Task: estimate the r²SCAN result for a Pt₃Zn/Ge(111) Schottky junction.
Answer: interface energy per unit area -0.49 J/m²

Task: estimate the r²SCAN result for an ErAs/AlGaAs₂(001) Schottky junction.
Answer: interface energy per unit area 0.866 J/m²

Q: What does r²SCAN give for NiSi2 on O-terminated diamond(001)?
A: The interface energy per unit area is -1.83 J/m².

Q: What does r²SCAN give for ErAs on BAs(110)?
A: The interface energy per unit area is 1.73 J/m².

Q: What does r²SCAN give for Ru2B3 on c-BN(110)?
A: The interface energy per unit area is 3.61 J/m².

Task: estimate the r²SCAN result for a Pt₂Si/AlAs(001) Schottky junction.
Answer: interface energy per unit area 0.35 J/m²

Task: estimate the r²SCAN result for a Cr₃Ge/AlP(110) Schottky junction.
Answer: interface energy per unit area 1.73 J/m²

Q: What does r²SCAN give for a MoNi₃/Ge(111) Schottky junction?
A: The interface energy per unit area is 0.37 J/m².

Q: What does r²SCAN give for ErSi on Ge(001)?
A: The interface energy per unit area is -0.14 J/m².

Task: estimate the r²SCAN result for a Zr/3C-SiC(001) Schottky junction.
Answer: interface energy per unit area 0.67 J/m²

Q: What does r²SCAN give for Ta2AlC on InAlAs2(110)?
A: The interface energy per unit area is 0.88 J/m².

Task: estimate the r²SCAN result for a Cu/ZnTe(110) Schottky junction.
Answer: interface energy per unit area 1.07 J/m²

Task: estimate the r²SCAN result for NiSi2 on Si(001), with segregated Au.
Answer: interface energy per unit area 0.70 J/m²

Task: estimate the r²SCAN result for a ScSi/BP(001) Schottky junction.
Answer: interface energy per unit area 0.683 J/m²

Q: What does r²SCAN give for a CaPb₃/AlN(101̄0) Schottky junction?
A: The interface energy per unit area is 1.49 J/m².

Q: What does r²SCAN give for a Ni₂Si/Si(110) Schottky junction, with Ga segregation?
A: The interface energy per unit area is 0.98 J/m².

Task: estimate the r²SCAN result for a Hf₂Ni/SiGe(110) Schottky junction.
Answer: interface energy per unit area 0.13 J/m²

Q: What does r²SCAN give for ErSi on ZnSe(110)?
A: The interface energy per unit area is -1.11 J/m².

Q: What does r²SCAN give for an AuCu₃/c-BN(110) Schottky junction?
A: The interface energy per unit area is 3.82 J/m².

Q: What does r²SCAN give for RhGe on InAlAs2(001)?
A: The interface energy per unit area is 0.95 J/m².

Task: estimate the r²SCAN result for NbSi2 on ZnTe(001).
Answer: interface energy per unit area 1.37 J/m²

Task: estimate the r²SCAN result for Hf on InP(110).
Answer: interface energy per unit area -1.68 J/m²

Task: estimate the r²SCAN result for a ZrSi/Si(001) Schottky junction, with Ag segregation.
Answer: interface energy per unit area 1.64 J/m²

Q: What does r²SCAN give for a TiAl/In₂AsP(110) Schottky junction?
A: The interface energy per unit area is 0.202 J/m².